{"compound": "Co-Pt-Cu compound CoPt₂Cu₄", "space_group": "Immm, orthorhombic", "system": "(100) slab, 5.3 Å film", "method": "r2SCAN+rVV10", "remark": "doubtful: it includes the strain energy of another functional's geometry", "γ_surf [J/m2]": 2.3}
{"compound": "Lu-Au-In compound LuAuIn", "space_group": "P6̄2m, hexagonal", "system": "(101̄0) slab, 13.3 Å film", "method": "DFT (PBEsol)", "γ_surf [J/m2]": 1.4}
{"compound": "SrMgB₂O₅ (100) surface", "space_group": "P2₁/c, monoclinic", "system": "terminated by O over O and SrB", "method": "r2SCAN meta-GGA", "γ_surf [J/m2]": 0.6}
{"compound": "ZnInAsSe (100) surface", "space_group": "Pmn2₁, orthorhombic", "method": "r2SCAN meta-GGA", "γ_surf [J/m2]": 0.5}
{"compound": "ordered Hf₀.₇₅Zr₀.₂₅O₂ (101̄) surface", "space_group": "P2, monoclinic", "method": "r2SCAN meta-GGA", "γ_surf [J/m2]": 1.8}
{"compound": "La-Y-Ir-Ga compound LaYIrGa", "space_group": "Amm2, orthorhombic", "system": "(010) slab, 4.2 Å film", "method": "r2SCAN+SOC", "γ_surf [J/m2]": 0.9}
{"compound": "LaNiRhSbP (100) surface", "space_group": "P4/nmm, tetragonal", "system": "terminated by LaNiRhSbP over LaNiRhSbP", "method": "r2SCAN meta-GGA", "γ_surf [J/m2]": 1.1}
{"compound": "Mg2Ni2Ta2O9", "space_group": "P-3c1", "system": "(10-10) surface", "method": "r2SCAN+U", "γ_surf [J/m2]": 1.3}
{"compound": "Ba₂BiInSeS₄ (131) surface", "space_group": "Cmc2₁, orthorhombic", "method": "r2SCAN+rVV10", "γ_surf [J/m2]": 0.7}
{"compound": "iron phosphide (FeP₄)", "space_group": "C222₁, orthorhombic", "system": "(010) slab, 10.1 Å film", "method": "PET-OMat-S (machine-learned potential)", "γ_surf [J/m2]": 1.7}
{"compound": "niobium selenide (Nb₃Se₄)", "space_group": "P6₃/m, hexagonal", "system": "(0001) slab, 8.6 Å film", "method": "vdW-DF-C09", "remark": "doubtful: it includes the strain energy of another functional's geometry", "γ_surf [J/m2]": 1.4}
{"compound": "Na2OsO4", "space_group": "P-62m", "system": "(21-30) surface", "method": "r2SCAN+rVV10", "remark": "may be polar", "γ_surf [J/m2]": 0.7}
{"compound": "cesium lithium bismuth fluoride (Cs₂LiBiF₆)", "space_group": "Fm3̄m, cubic", "system": "(210) slab", "method": "r2SCAN meta-GGA", "γ_surf [J/m2]": 0.3}
{"compound": "Ni-Au-Cu-Sn compound Ni₃Au₂CuSn₆", "space_group": "P3̄m1, trigonal", "system": "(101̄0) slab, 7.0 Å film", "method": "r2SCAN meta-GGA", "γ_surf [J/m2]": 1.0}
{"compound": "ordered Cs₁.₅Rb₀.₅Te₁.₅S₁.₅ (010) surface", "space_group": "P1, triclinic", "method": "r2SCAN+rVV10", "γ_surf [J/m2]": 0.3}
{"compound": "Mg-Ni compound MgNi", "space_group": "P4/mmm, tetragonal", "system": "(101) slab, no spin", "method": "r2SCAN meta-GGA", "γ_surf [J/m2]": 1.3}
{"compound": "Ta11O2", "space_group": "P1", "system": "(22-1) surface", "method": "r2SCAN meta-GGA", "γ_surf [J/m2]": 2.5}
{"compound": "Fe-Pd compound Fe₅Pd₇", "space_group": "P4/mmm, tetragonal", "system": "(100) slab", "method": "r2SCAN meta-GGA", "γ_surf [J/m2]": 1.9}
{"compound": "Ta-Tc compound TaTc", "space_group": "Pm3̄m, cubic", "system": "(111) slab", "method": "r2SCAN meta-GGA", "γ_surf [J/m2]": 3.6}
{"compound": "bismuth iron molybdenum oxide (Bi₂FeMoO₇)", "space_group": "Cc, monoclinic", "system": "(010) slab", "method": "r2SCAN+rVV10", "γ_surf [J/m2]": 0.9}
{"compound": "Mn-Co-Al compound Mn₂Co₃Al", "space_group": "P3̄m1, trigonal", "system": "(011̄2) slab", "method": "r2SCAN meta-GGA", "γ_surf [J/m2]": 2.3}
{"compound": "ordered Hf₁.₅Zr₀.₅CN (010) surface", "space_group": "C2/m, monoclinic", "system": "8.1 Å film", "method": "PET-OMAD-S (machine-learned potential)", "γ_surf [J/m2]": 3.3}
{"compound": "W-Ru compound WRu₂", "space_group": "I4₁/amd, tetragonal", "system": "(001) slab, 11.7 Å film", "method": "r2SCAN+rVV10", "remark": "doubtful: it includes the strain energy of another functional's geometry", "γ_surf [J/m2]": 3.8}
{"compound": "HfOs3B", "space_group": "Pm-3m", "system": "(110) surface", "method": "DFT (PBEsol)", "γ_surf [J/m2]": 3.2}
{"compound": "zirconium platinum carbide (Zr₃PtC)", "space_group": "Cmcm, orthorhombic", "system": "(011) slab", "method": "r2SCAN meta-GGA", "γ_surf [J/m2]": 1.9}
{"compound": "Ti-Co-Pd compound TiCoPd₂", "space_group": "P4/mmm, tetragonal", "system": "(221) slab", "method": "DFT (PBEsol)", "γ_surf [J/m2]": 2.4}
{"compound": "vacancy-ordered double perovskite Cs₂TeBr₆ (111) surface", "system": "terminated by CsBr₃ over Te", "method": "r2SCAN+rVV10", "γ_surf [J/m2]": 0.1}
{"compound": "lanthanum zinc silicide (La₂ZnSi)", "space_group": "P2₁/m, monoclinic", "system": "(010) slab, 4.1 Å film", "method": "MACE-MPA-0 (machine-learned potential)", "γ_surf [J/m2]": 0.8}
{"compound": "Ho-Al compound Ho₂Al", "space_group": "Pnma, orthorhombic", "system": "(100) slab", "method": "r2SCAN meta-GGA", "γ_surf [J/m2]": 1.3}
{"compound": "thallium magnesium tin telluride (Tl₂MgSnTe₄)", "space_group": "I4̄2m, tetragonal", "system": "(310) slab", "method": "r2SCAN+rVV10", "γ_surf [J/m2]": 0.4}
{"compound": "copper iridium oxide (CuIrO₄)", "space_group": "Cmmm, orthorhombic", "system": "(010) slab, terminated by O over CuIrO₂", "method": "r2SCAN meta-GGA", "γ_surf [J/m2]": 0.6}
{"compound": "cesium barium antimonide (CsBaSb)", "space_group": "P6̄2m, hexagonal", "system": "(112̄1) slab", "method": "r2SCAN meta-GGA", "remark": "may be polar", "γ_surf [J/m2]": 0.4}